Compound  Symmetry  Theory  Remark  Result
Nb2OSi  #5  SevenNet-0 (machine-learned potential)  doubtful: it relaxed to a cell whose proportions differ from the given one's by over 8%  conventional cell volume 115.0 Å³; number of formula units Z 2; volume per atom 14.38 Å³
In4Al2B2SbAs7  #8  DFT-r2SCAN  -  conventional cell volume 760.4 Å³; number of atoms in the cell 32; volume per atom 23.76 Å³
Lu2O2S  #62  DFT-r2SCAN  -  conventional cell volume (Z = 4) 307.2 Å³
KHg  P-1  DFT-r2SCAN  -  conventional cell volume (8 atoms) 299.3 Å³; volume per atom 37.41 Å³
Sn5C2Si3  #44  DFT-r2SCAN  -  conventional cell volume 459.6 Å³; number of formula units Z 2
SrCaPbTiO6  #82  DFT-PBEsol  -  conventional cell volume 255.2 Å³; number of atoms in the cell 20
Y3ThSb4  Cmmm  r2SCAN+rVV10  -  conventional cell volume (Z = 2) 482.9 Å³
LaCo  R-3m  PET-OMat-S (machine-learned potential)  -  conventional cell volume (hexagonal axes) 304.4 Å³; number of atoms in the cell 12; volume per atom 25.37 Å³